Formula & Space group & Method & Remark & Total magnetic moment [μB per formula unit] \\
\hline
CsAgF6 & R-3m & r2SCAN & - & 0.00 \\
cubic La3AlO & Pm-3m & r2SCAN+rVV10 & - & 0.00 \\
orthorhombic Ru3CoPt2Ni2 & Pmmm & r2SCAN & another spin order may be lower & 7.01 \\
triclinic BaAg2CuV2O8 & P-1 & r2SCAN & - & 0.00 \\
rhombohedral NiBr2 & R-3m & rVV10 & other calculations of this phase find no net moment & 2.00 \\
cubic Nb7Bi & Pm-3 & r2SCAN & - & 0.00 \\
LuAl3Se6 & P-31m & r2SCAN+rVV10 & - & 0.00 \\
orthorhombic YCuMg2S4 & Cmcm & r2SCAN & - & 0.00 \\
YPd2Be3 & Pmmm & PBEsol & - & 0.00 \\
tetragonal MnFeNi4Ga2 & P4/mmm & MGGAC & - & 8.98 \\
cubic LuTaRu6B & F-43m & r2SCAN & - & 0.00 \\
LaFe9Ge4 & I4/mcm & r2SCAN & - & 23.88 \\